DFT results

formula  symmetry  functional  result
BaPt$_2$  P6/mmm, No. 191  r2SCAN  interband contribution to ε$_2$ at 3 eV 15; interband contribution to ε$_2$ at 5 eV 5.2
Mg$_2$PbSiP$_4$  I$\bar{4}$, No. 82  HSE06  calculated band gap 1.6 eV